DFT results

- CrIr₃ (Pm3̄m, #221): r2SCAN real dielectric function ε_1(633 nm) 11, imaginary permittivity ε″ at 633 nm 35
- MgGeTeO₆ (P3̄1c, #163), Ge-on-Te antisite defect (Ge_{Te}): r2SCAN with HSE06 band edges (remark: further charges may be stable) no-phonon line energy for electron trapping by the defect in charge state -1 1.98 eV, reorganization energy for electron capture by the q = -1 defect 1.19 eV, average vibrational quantum for electron capture by a centre of charge -1 61 meV, S (Huang–Rhys, lower bound) for e⁻ capture at q = -1 19.6, classical CC-diagram barrier to nonradiative electron trapping by a defect of charge -1 0.13 eV, E_em (radiative e⁻ capture, initial charge -1) 0.79 eV
- Ba₂ZrSTe₂Se (Immm, #71): B3PW91 calculated band gap 1.0 eV
- cubic TmTl(110)/cubic CaF₂(110) junction: r2SCAN+rVV10 (remark: this method failed a lab check: work of separation) work of interfacial separation 1.20 J/m2
- SrCu₂Al₂ (P4/nmm, #129): r2SCAN density of electronic states at ε_F 0.49 per eV per atom
- Ge₃O₃N₂ (Cmc2₁, #36): r2SCAN magnetic moment per atom 0.0 Bohr magnetons per atom
- K3NbS4 (I-43m): PBEsol effective mass of electrons 1.01 m_e
- Ti₂Pd₂InSb (I4̄2d, #122): r2SCAN root-mean-square displacement of titanium along the c axis at 298 K 0.075 Å, square root of the mean-square displacement (MSD) of Ti along an axis normal to c at 298 K 0.075 Å, root-mean-square displacement of palladium along the c axis at 298 K 0.076 Å, square root of the mean-square displacement (MSD) of Pd along an axis normal to c at 298 K 0.076 Å, root-mean-square displacement of indium along the c axis at 298 K 0.077 Å, square root of the mean-square displacement (MSD) of In along an axis normal to c at 298 K 0.078 Å
- HfTiZnGa (I4̄m2, #119): r2SCAN 300 K lattice-scattering resistivity in the basal plane 26.37 micro-ohm cm, c-axis ρ_e-ph at 300 K 69.34 micro-ohm cm, electron-phonon coupling constant λ 0.392, average distance an electron travels between collisions at 300 K 4.202 nm
- CaB₃O₅(OH) (Pna2₁, #33), (100) surface plane, O termination above H: r2SCAN filled surface-state level above E_v 0.96 eV, mean of the two principal surface stresses (tension positive) 0.4 N/m
- Na₄DySc₃Te₈ (R3̄m, #166): r2SCAN+rVV10 shifted to the HSE06 gap (remark: 4f levels left out) calculated absorption threshold measured from the band-gap energy 0.63 eV, photon energy at which the direct absorption coefficient reaches 10 μm⁻¹ 2.26 eV, direct-transition absorption coefficient α(589 nm) 0.66 per μm, ideal solar cell efficiency for a 0.5 μm thick absorber with direct absorption only 15.1 %
- MgSiO₃ post-perovskite, strained +1.12% in shear between [010] and [100]: PBEsol lowest ω_opt(Γ) (< 0 if imaginary) 206.2 cm⁻¹